{"compound": "Ag1 Ti1", "space_group": "No. 187", "method": "PBEsol", "unit cell volume [Å³]": 32.78, "number of atoms in the cell": 2, "volume per atom [Å³]": 16.39}
{"compound": "Co1 Ni1 Sn1 Y2", "space_group": "No. 6", "method": "PBEsol", "unit cell volume [Å³]": 97.30, "number of atoms in the cell": 5}
{"compound": "Ti3CAs", "space_group": "Cmcm", "method": "r2SCAN", "unit cell volume (Z = 4) [Å³]": 274.6}
{"compound": "Mo2 O5 Zr1", "space_group": "No. 2", "method": "r2SCAN", "unit cell volume (Z = 8) [Å³]": 758.4}
{"compound": "AgInTe2 (silver indium telluride)", "space_group": "No. 160", "method": "PBE", "unit cell volume (hexagonal axes, 12 atoms) [Å³]": 424.2}
{"compound": "Ni9 Sb1 V2", "space_group": "No. 123", "method": "r2SCAN", "unit cell volume [Å³]": 137.9, "number of atoms in the cell": 12}
{"compound": "CuFeO2 (cuprous ferrite)", "space_group": "No. 141", "method": "r2SCAN+U", "unit cell volume [Å³]": 163.2, "number of atoms in the cell": 16}
{"compound": "BaAuGa3", "space_group": "I4mm", "method": "PET-MAD-S 1.6 (machine-learned potential)", "unit cell volume [Å³]": 226.5, "number of atoms in the cell": 10}
{"compound": "hcp platinum", "method": "HSE06", "unit cell volume (2 atoms) [Å³]": 30.51}
{"compound": "RbBeScSe3", "space_group": "P21/m", "method": "r2SCAN+rVV10", "unit cell volume (Z = 2) [Å³]": 308.6}
{"compound": "YMgH6", "space_group": "P4/mmm", "method": "r2SCAN", "unit cell volume [Å³]": 60.48, "number of formula units Z": 1}
{"compound": "Cs2FeO4", "space_group": "Pnma", "method": "r2SCAN+U", "unit cell volume [Å³]": 587.7, "number of atoms in the cell": 28}
{"compound": "Cd2 O5 Zn3", "space_group": "No. 8", "method": "r2SCAN0", "unit cell volume [Å³]": 263.2, "number of atoms in the cell": 20}
{"compound": "Cr1 Lu3 Mg2 S8", "space_group": "No. 166", "method": "r2SCAN", "unit cell volume (hexagonal axes, 42 atoms) [Å³]": 936.2}
{"compound": "RuO2", "space_group": "P42/mnm", "method": "PBEsol", "unit cell volume (6 atoms) [Å³]": 61.67, "volume per atom [Å³]": 10.28}
{"compound": "CoScTe", "space_group": "F-43m", "method": "PBEsol", "unit cell volume [Å³]": 213.0, "number of formula units Z": 4}